Computed values

PtPdZn (I4mm) / r2SCAN / calculated band gap: 0.00 eV
Ag2Cu(NO3)4 (P-1) / r2SCAN / opposite-spin valence band edge below the VBM: 0.19 eV / energy of the other spin channel's band edge above the conduction band minimum: 1.54 eV
Sr2Ca2Ga3 (C2/m) / r2SCAN / EFG Vzz (Sr): 2.96 ×10²¹ V/m² / electric field gradient asymmetry η at the strontium nucleus: 0.49 / modulus of the strontium nuclear quadrupole coupling e²Qq/h: 21.8 MHz / highest-frequency Sr NQR line: 3.57 MHz / EFG Vzz (Ca): -0.99 ×10²¹ V/m² / electric field gradient asymmetry η at the calcium nucleus: 0.13
La6P3OS2 (C2/m) / r²SCAN+rVV10 / elastic stiffness constant C11: 179 GPa / elastic stiffness constant C12: 38.7 GPa / elastic stiffness constant C13: 36.5 GPa / elastic stiffness constant C22: 147 GPa / elastic stiffness constant C23: 75.0 GPa / elastic stiffness constant C33: 143 GPa
Ti3AuC (Cmcm) / r2SCAN (remark: metallic, and in good metals electrons carry most of the heat) / B/G ratio: 2.02 / longitudinal sound velocity vL: 5.90 km s⁻¹ / vt: 3.23 km s⁻¹ / mean sound velocity vm: 3.60 km s⁻¹ / θ_Debye: 439 K / minimal lattice thermal conductivity (k_min): 1.2 W/(m·K)
CsLiPuBr5 (C2/c) / r²SCAN+rVV10 / calculated minimum vertical gap between the valence and conduction bands: 0.94 eV / calculated Eg (with SOC): 0.72 eV
K2CaPaS4 (P2/m) / r²SCAN+rVV10 / n-type DOS effective mass: 4.4 mₑ / effective density of states in the conduction band at 300 K: 2.3e+20 cm^-3 / energy separation to the next conduction band of the same spin: 0.13 eV / density of states effective mass of holes: 24 mₑ / Nv at 300 K: 2.9e+21 cm^-3 / ΔE to next VB (same spin): 2.02 eV
α-WO3 (P4/ncc), Mg on the W site (MgW), 1/8 substitution / r²SCAN+rVV10 (remark: doubtful: the moment doesn't fit the electron count, so bands are partly filled on this k-mesh) / net spin magnetisation per cell: 3.556 μB / highest spin moment of any atom: 1.119 μB
Mg3(PO4)2 (Cmce) / r2SCAN / calculated minimum vertical gap between the valence and conduction bands: 6.30 eV
ordered ScHf0.5Ti0.5N2 (P2/m) / r2SCAN / modulus of the titanium nuclear quadrupole coupling e²Qq/h: 2.84 MHz / highest-frequency Ti NQR line: 0.572 MHz
Sr2SiO4 (Fddd) / PBEsol / arithmetic mean of the Voigt and Reuss shear moduli: 30.78 GPa / VRH Young's modulus: 82.99 GPa / Γ-point frequency of the computational cell's topmost phonon branch: 881.3 cm^-1 / Hill-averaged Poisson ratio: 0.348 / longitudinal sound velocity vl (polycrystalline): 5.570 km s⁻¹ / polycrystalline transverse sound velocity: 2.690 km s⁻¹
Pr5Zr3Ni16As12 (P-62m) / r2SCAN / mean net atomic charge of Pr from Bader analysis: 1.56 e / mean net atomic charge of Zr from Bader analysis: 1.64 e / mean net atomic charge of Ni from Bader analysis: -0.16 e / mean net atomic charge of As from Bader analysis: -0.85 e
Na4MgTeO6 (C2), vacancy on the Na sublattice (VNa), Wyckoff position 2a (0, 0, 0) / r²SCAN with HSE06 band edges (remark: further charges may be stable) / ε(0/1−) − Ev: 1.69 eV / Ec − ε(0/1−): 2.92 eV
Y2FeCo3 (P63/mmc) / r2SCAN / imaginary part of the dielectric constant due to interband transitions at 3 eV: 15 / imaginary part of the dielectric constant due to interband transitions at 5 eV: 7.0
K2TiF6 (P63mc) / r2SCAN / max. thickness-shear k²: 0.2 % / maximum effective transverse piezoelectric stress constant of a clamped thin film: 0.05 C m⁻² / maximum energy harvesting figure of merit: 0.04 GPa
calcite LuBO3 / HSE06 with spin-orbit coupling where it matters, at 300 K / m*_DOS,e (HSE06): 0.48 mₑ
SiSe2 (P21/c) / r²SCAN+rVV10 / vibrational free energy at 50 K: 39 meV atom⁻¹ / vibrational free energy at 100 K: 34 meV atom⁻¹ / vibrational free energy at 200 K: 14 meV atom⁻¹ / vibrational free energy at 298 K: -15 meV atom⁻¹ / vibrational free energy at 600 K: -147 meV atom⁻¹ / vibrational free energy at 1000 K: -381 meV atom⁻¹
YMg3Pt (P21/m) / r2SCAN / reflectivity (450 nm): 59 % / reflectivity (550 nm): 66 % / reflectivity (633 nm): 65 % / reflectivity (650 nm): 65 %
CaNbO4 (P-1) / r2SCAN / conduction-band Fröhlich electron–phonon coupling constant: 4.03 / electron-polaron binding energy Eb: 306 meV / electron polaron mass: 7.2 mₑ / average LO phonon energy: 72 meV
RbCo2MnBr8 (R-3) / HSE06 / calculated energy gap for one spin direction: 4.54 eV
Sr2MgBiSb (Cmc21), Li on the Mg site (LiMg) / HSE06 / ε(0/1−) − Ev: 0.03 eV / Ec − ε(0/1−): 1.15 eV
AgPd4Te8 (F-43m) / r²SCAN+rVV10 / ΔEf: -0.24 eV atom⁻¹
K2CrNpSe4 (P2/m) / r²SCAN+rVV10 / intraband plasma frequency: 1.11 eV / RMS Fermi velocity: 2.27 ×10⁵ m/s / product of electrical resistivity ρ and carrier mean free path λ: 98.3 ×10⁻¹⁶ Ω m² / smallest principal plasma frequency: 0.48 eV / ωp,max: 1.72 eV / ρλ along the most favorable axis: 45.6 ×10⁻¹⁶ Ω m²
C22H34CoN2O20Zn (P-1) / r²SCAN+U+rVV10 / distance to the convex hull: 106 meV atom⁻¹ / mass per unit volume: 1.84 g/cm^3